Q: What does PET-MAD-S 1.6 (machine-learned potential) give for trigonal ordered Ga₀.₅Al₂.₅N₂P (P3m1, No. 156)?
A: The frequency of the lowest Γ-point optical mode (negative values denote imaginary frequencies) is 71.67 cm⁻¹.

Q: What does r²SCAN give for MgTa2Ir2 (P4/mbm)?
A: The plasma frequency ωp is 3.37 eV, the rms electron group velocity at EF is 3.57 ×10⁵ m/s, the resistivity–mean free path product (ρλ) is 17.4 ×10⁻¹⁶ Ω m², the minimum plasma frequency is 3.24 eV, the largest intraband plasma frequency is 3.64 eV and the resistivity–mean free path product along the best axis is 13.4 ×10⁻¹⁶ Ω m².

Q: What does r²SCAN give for rhombohedral ordered Sr₂Hg₀.₅Cd₀.₅Sn (R-3m, No. 166)?
A: The magnetic moment per atom is 0.00 Bohr magnetons per atom.

Q: What does r²SCAN give for tetragonal RhHfSc (P4/nmm, No. 129)?
A: The Sc-site Vzz is 1.24 ×10²¹ V/m², the EFG asymmetry (Sc) is 0.00, the magnitude of the Sc quadrupole coupling constant is 6.59 MHz, the frequency of the uppermost Sc NQR line is 1.41 MHz, the Hf-site Vzz is 7.99 ×10²¹ V/m² and the EFG asymmetry (Hf) is 0.00.